Calculated properties

crystal; space group; system; lab value; method; result
LiBiGe2O6; C2/c; -; -; r2SCAN shifted to the HSE06 gap; "E_onset (direct absorption, α = 1/μm) 4.26 eV; calculated absorption onset relative to the band gap 0.17 eV; E_onset (direct absorption, α = 10/μm) 4.83 eV; direct-transition absorption coefficient α(589 nm) 0.00 per μm; ideal solar cell efficiency η (thickness L = 0.5 μm, direct absorption) 0.0 %"
Ca4ZnGa2; R-3m, #166; -; -; r²SCAN; "imaginary part of the interband dielectric function at 0.5 eV 58; imaginary part of the interband dielectric function at 0.75 eV 40; imaginary part of the interband dielectric function at 1 eV 29; imaginary part of the interband dielectric function at 1.25 eV 21; imaginary part of the interband dielectric function at 1.5 eV 19; imaginary part of the interband dielectric function at 2 eV 10"
Ni3Si8; P-3m1, #164; -; -; r²SCAN; formation enthalpy -0.2 eV/atom
YbPt2Si; Pnma; -; -; r²SCAN; Si-site Vzz 1.85 ×10²¹ V/m²
TaV2Mo2; R-3m, #166; -; -; r²SCAN; "imaginary part of the interband dielectric function at 3 eV 21; imaginary part of the interband dielectric function at 5 eV 17"
Fe6AlSn; P-6m2, #187; double counting: fixed, bands: r2scan, kelvin: 600; -; r2SCAN+DMFT at 600 K with a fixed double counting, paramagnetic; "calculated paramagnetic-phase band gap from dynamical mean-field theory 0.0 eV; largest persistent on-site moment along one axis in the paramagnetic DMFT solution 1.60 μB; largest equal-time local moment ⟨m_z²⟩^(1/2) from dynamical mean-field theory (DMFT) 2.24 μB"
cinnabar-type mercury selenide; P3_221, #154; -; HgSe (F-43m): band gap = 0.0 eV (zero-gap material); HSE; calculated VBM–CBM gap 1.4 eV
Ac2PaSnN5; Cmc2_1, #36; -; -; r²SCAN; "electron occupation of the 6d subshell per actinium atom 1.3; normalized first moment of the occupied Ac 6d projected density of states about the VBM -2.06 eV; electron occupation of the 5f subshell per actinium atom 0.4; normalized first moment of the occupied Ac 5f projected density of states about the VBM -2.01 eV; electron occupation of the 6d subshell per protactinium atom 2.0; normalized first moment of the occupied Pa 6d projected density of states about the VBM -2.52 eV"